{"compound": "Ta2WTe6", "space_group": "C2/m", "method": "r2SCAN+rVV10", "interband ε2 (3 eV)": 11, "interband ε2 (5 eV)": 12}
{"compound": "La₂Ir₄SnAs₃", "space_group": "P-4m2, No. 115", "method": "DFT-r2SCAN", "interband ε2 (0.5 eV)": 27, "interband ε2 (0.75 eV)": 24, "interband ε2 (1 eV)": 25, "interband ε2 (1.25 eV)": 22, "interband ε2 (1.5 eV)": 19, "interband ε2 (2 eV)": 15}
{"compound": "LaSc₂Mg", "space_group": "P4mm, No. 99", "method": "DFT-r2SCAN", "interband ε2 (3 eV)": 7.3, "interband ε2 (5 eV)": 4.8}
{"compound": "SrMg11Ag", "space_group": "C2/m", "method": "DFT-r2SCAN", "interband ε2 (3 eV)": 4.3, "interband ε2 (5 eV)": 1.0}
{"compound": "TaRhB", "space_group": "Cmcm, No. 63", "method": "DFT-r2SCAN", "interband ε2 (0.5 eV)": 51, "interband ε2 (0.75 eV)": 39, "interband ε2 (1 eV)": 34, "interband ε2 (1.25 eV)": 33, "interband ε2 (1.5 eV)": 29, "interband ε2 (2 eV)": 24}
{"compound": "MoRhPt₂", "space_group": "I-4m2, No. 119", "method": "DFT-r2SCAN", "interband ε2 (0.5 eV)": 71, "interband ε2 (0.75 eV)": 61, "interband ε2 (1 eV)": 50, "interband ε2 (1.25 eV)": 46, "interband ε2 (1.5 eV)": 49, "interband ε2 (2 eV)": 59}
{"compound": "Pd2Ag3", "space_group": "P4/mmm", "method": "DFT-r2SCAN", "interband ε2 (0.5 eV)": 12, "interband ε2 (0.75 eV)": 27, "interband ε2 (1 eV)": 29, "interband ε2 (1.25 eV)": 26, "interband ε2 (1.5 eV)": 19, "interband ε2 (2 eV)": 15}
{"compound": "CrMn₅Fe₂", "space_group": "I4/mmm, No. 139", "method": "DFT-r2SCAN", "interband ε2 (3 eV)": 18, "interband ε2 (5 eV)": 7.6}
{"compound": "ScHf₂Cu₄Si₄", "space_group": "Immm, No. 71", "method": "DFT-r2SCAN", "interband ε2 (3 eV)": 19, "interband ε2 (5 eV)": 11}
{"compound": "YPt10Bi", "space_group": "Pmmm", "method": "DFT-r2SCAN", "interband ε2 (0.5 eV)": 115, "interband ε2 (0.75 eV)": 67, "interband ε2 (1 eV)": 48, "interband ε2 (1.25 eV)": 38, "interband ε2 (1.5 eV)": 30, "interband ε2 (2 eV)": 24}
{"compound": "Sc₅PdAg₄", "space_group": "P4/mmm, No. 123", "method": "DFT-r2SCAN", "interband ε2 (3 eV)": 7.7, "interband ε2 (5 eV)": 7.5}
{"compound": "SrZn₂Ga", "space_group": "Amm2, No. 38", "method": "DFT-r2SCAN", "interband ε2 (3 eV)": 12, "interband ε2 (5 eV)": 4.2}
{"compound": "Ni₆GaSi", "space_group": "P4/mmm, No. 123", "method": "DFT-r2SCAN", "interband ε2 (3 eV)": 8.5, "interband ε2 (5 eV)": 7.5}
{"compound": "La₂Pt₇Al₁₂", "space_group": "P-6, No. 174", "method": "DFT-r2SCAN", "interband ε2 (0.5 eV)": 68, "interband ε2 (0.75 eV)": 48, "interband ε2 (1 eV)": 45, "interband ε2 (1.25 eV)": 28, "interband ε2 (1.5 eV)": 22, "interband ε2 (2 eV)": 16}
{"compound": "C15 YbRh₂", "method": "DFT-r2SCAN", "interband ε2 (0.5 eV)": 62, "interband ε2 (0.75 eV)": 59, "interband ε2 (1 eV)": 55, "interband ε2 (1.25 eV)": 53, "interband ε2 (1.5 eV)": 46, "interband ε2 (2 eV)": 21}
{"compound": "YAg₄Au", "space_group": "F-43m, No. 216", "method": "DFT-r2SCAN", "interband ε2 (0.5 eV)": 141, "interband ε2 (0.75 eV)": 74, "interband ε2 (1 eV)": 19, "interband ε2 (1.25 eV)": 12, "interband ε2 (1.5 eV)": 11, "interband ε2 (2 eV)": 16}
{"compound": "MgMoRu₂", "space_group": "Fm-3m, No. 225", "method": "DFT-r2SCAN", "interband ε2 (0.5 eV)": 19, "interband ε2 (0.75 eV)": 26, "interband ε2 (1 eV)": 35, "interband ε2 (1.25 eV)": 33, "interband ε2 (1.5 eV)": 38, "interband ε2 (2 eV)": 52}
{"compound": "AgMn₂S₄", "space_group": "Fd-3m, No. 227", "method": "DFT-r2SCAN", "interband ε2 (0.5 eV)": 28, "interband ε2 (0.75 eV)": 20, "interband ε2 (1 eV)": 9.9, "interband ε2 (1.25 eV)": 13, "interband ε2 (1.5 eV)": 9.1, "interband ε2 (2 eV)": 6.4}
{"compound": "ordered In₀.₅Ga₂.₅As₂", "space_group": "R3m, No. 160", "method": "r2SCAN+rVV10", "interband ε2 (3 eV)": 13, "interband ε2 (5 eV)": 13}
{"compound": "ScPd₃Ga₂", "space_group": "P-3m1, No. 164", "method": "DFT-r2SCAN", "interband ε2 (0.5 eV)": 56, "interband ε2 (0.75 eV)": 34, "interband ε2 (1 eV)": 20, "interband ε2 (1.25 eV)": 16, "interband ε2 (1.5 eV)": 15, "interband ε2 (2 eV)": 10}
{"compound": "Nb6RuIr5", "space_group": "C2/m", "method": "DFT-r2SCAN", "interband ε2 (3 eV)": 27, "interband ε2 (5 eV)": 14}
{"compound": "SrAu₅Si₂", "space_group": "Immm, No. 71", "method": "DFT-r2SCAN", "interband ε2 (0.5 eV)": 33, "interband ε2 (0.75 eV)": 40, "interband ε2 (1 eV)": 32, "interband ε2 (1.25 eV)": 22, "interband ε2 (1.5 eV)": 22, "interband ε2 (2 eV)": 17}
{"compound": "Fe₅B₃", "space_group": "I4/mcm, No. 140", "method": "DFT-r2SCAN", "interband ε2 (0.5 eV)": 64, "interband ε2 (0.75 eV)": 50, "interband ε2 (1 eV)": 38, "interband ε2 (1.25 eV)": 29, "interband ε2 (1.5 eV)": 22, "interband ε2 (2 eV)": 19}
{"compound": "CeCoSb2", "space_group": "P4/nmm", "method": "DFT-r2SCAN", "interband ε2 (0.5 eV)": 45, "interband ε2 (0.75 eV)": 44, "interband ε2 (1 eV)": 35, "interband ε2 (1.25 eV)": 24, "interband ε2 (1.5 eV)": 19, "interband ε2 (2 eV)": 14}